First-principles data

When Ni4Ir (I4/m) is calculated with DFT-r2SCAN, the conventional cell volume is 114.1 Å³ and the number of atoms in the cell is 10.
When rhombohedral InGa2AlO6 (R3, #146) is calculated with r2SCAN+rVV10, the unit cell volume (hexagonal axes) is 300.3 Å³, the number of formula units Z is 3 and the volume per atom is 10.01 Å³.
We ran DFT-r2SCAN on rhombohedral ScGaN2 (R-3m, #166) and found that its unit cell volume (hexagonal axes) is 250.8 Å³ and its number of formula units Z is 6.
We ran HSE06+D3(BJ) on C22H4F8O2 (P-1) and found that its unit cell volume is 396.0 Å³ and its number of formula units Z is 1.
We ran MACE-MPA-0 (machine-learned potential) on cubic NiH3 (Pm-3m, #221) and found that its unit cell volume (Z = 1) is 18.60 Å³ and its volume per atom is 4.649 Å³.
We ran MACE-MPA-0 (machine-learned potential) on In3PSb2 (Cmcm) (remark: doubtful: the cells may differ in a second way, such as a distortion that only some of them made, so their differences needn't come from the stated change) and found that its volume of the unit cell is 634.0 Å³ and its number of formula units Z is 4.
When ScTe (Fm-3m) is calculated with DFT (LDA), the cell volume V (Z = 4) is 190.7 Å³.
When tetragonal HfWO4 (I-4m2, #119) is calculated with DFT-PBE, the unit cell volume (12 atoms) is 154.6 Å³.
When tetragonal ScHfAg4 (P4/mmm, #123) is calculated with PET-OMAD-S (machine-learned potential), the volume of the unit cell (Z = 1) is 107.8 Å³ and the volume per atom is 17.97 Å³.
We ran r2SCAN+rVV10 on monoclinic ordered MoTe0.5Se1.5 (Pm, #6) and found that its cell volume V (6 atoms) is 135.4 Å³.
We ran r2SCAN+rVV10 on monoclinic Ni2Cr2Se5 (C2/m, #12) and found that its unit-cell volume is 653.0 Å³ and its number of atoms in the cell is 36.
When rhombohedral Nb2CSe2 (R-3m, #166) is calculated with r2SCAN+D3(BJ), the conventional cell volume (hexagonal axes, Z = 3) is 258.7 Å³ and the volume per atom is 17.25 Å³.
When tetragonal Mg4CuAl (I422, #97) is calculated with DFT (LDA), the unit-cell volume (12 atoms) is 222.8 Å³.
When cubic Ca3GaO (Pm-3m, #221) is calculated with TM, the cell volume is 108.4 Å³ and the number of atoms in the cell is 5.
When triclinic C52H32N6 (P-1, #2) is calculated with SevenNet-0+D3(BJ) (machine-learned potential), the cell volume V is 908.5 Å³ and the number of formula units Z is 1.
When tetragonal YFe2Si2B (P4/mmm, #123) is calculated with DFT-r2SCAN, the unit cell volume (Z = 1) is 80.88 Å³.